Simulation summary

Calculations on Ag2GeSe2Te (Cmc2_1) (temperature: 600, bands: hse06, carriers: holes, doping: 19) with AMSET without the carriers' screening of phonons (r2SCAN's bands fitted to HSE06's, with spin-orbit coupling) yield an AMSET thermopower at 600 K for 10¹⁹ cm⁻³ hole doping of 333 μV/K, an AMSET power factor S²σ at optimal hole doping at 600 K of 9.9 μW/(cm K²), a maximum p-type power factor along the best axis at 600 K from AMSET of 13.6 μW/(cm K²), a ratio of the maximum p-type power factor along the best axis to the worst-axis power factor at the same carrier concentration (AMSET, 600 K) of 2.6 and a dimensionless figure of merit at 600 K, optimized over hole concentration, for an assumed phonon thermal conductivity of 0.41.